DFT results

Within TASK, a sheet of ZrS2I2 (C2/m) (4 layers) is found to have a CBM depth below vacuum of 4.27 eV. Hf7SiO16 (P-1) was studied in r²SCAN, where its electric field gradient Vzz at Si equals 2.93 ×10²¹ V/m² and its asymmetry parameter of the electric field gradient at Si equals 0.70. Within r2SCAN+U and HSE06, BaMgVF6 (P-31c) is found to have a frequency of the most intense IR-active phonon of 393 cm⁻¹, an intensity of the strongest IR band of 970 km/mol, a summed IR intensity ΣI_IR of 2066 km/mol and a highest LO frequency of the IR-active modes of 529 cm⁻¹. PtAgZn2 (P4/mmm) was studied in r²SCAN, where its Fermi-level DOS projected onto Pt 5d orbitals (per eV per Pt atom) equals 0.14, its Fermi-level DOS projected onto Ag 4d orbitals (per eV per Ag atom) equals 0.034 and its Fermi-level DOS projected onto Zn 3d orbitals (per eV per Zn atom) equals 0.006. melt-quenched amorphous tantalum niobium oxide (Ta0.76Nb0.24O2.5) was studied in r2SCAN+rVV10 (remark: a learned potential made the glass; this method failed its lab check; its conductivities tend to be low), where its Allen–Feldman thermal conductivity κAF at T = 100 K equals 0.369 W/(m·K), its Allen–Feldman thermal conductivity κAF at T = 150 K equals 0.495 W/(m·K), its Allen–Feldman thermal conductivity κAF at T = 200 K equals 0.582 W/(m·K), its Allen–Feldman thermal conductivity κAF at T = 250 K equals 0.645 W/(m·K), its Allen–Feldman thermal conductivity κAF at T = 400 K equals 0.752 W/(m·K) and its Allen–Feldman thermal conductivity κAF at T = 500 K equals 0.788 W/(m·K). Fr2KRuF6 (Fm-3m) was studied in r²SCAN, where its average volume per atom equals 19.4 Å³/atom. Within r²SCAN, ZrTi5Ni6 (Cmmm) is found to have a ħω_p of 4.19 eV, a √⟨v_F²⟩ of 3.70 ×10⁵ m/s, a ρ0λ product of 10.9 ×10⁻¹⁶ Ω m², a lowest Drude plasma frequency of 2.19 eV, a largest intraband plasma frequency of 5.00 eV and a resistivity × MFP along the best axis of 7.47 ×10⁻¹⁶ Ω m². Within r2SCAN with HSE06 band edges, a vacant Ir site in Hf2RhIrAs2 (Pm) (site 1b at 0.69 0.5 0.56) is found to have an E(+/0) - E_VBM of 0.56 eV and an E_CBM - E(+/0) of 0.00 eV.